First-principles data

1. CdSn2Br6 (C2/m): r2SCAN+rVV10 total spin moment 0.00 μB/formula unit
2. InO4Os (I4_1md, #109): HSE06 net magnetic moment 0.00 μB per formula unit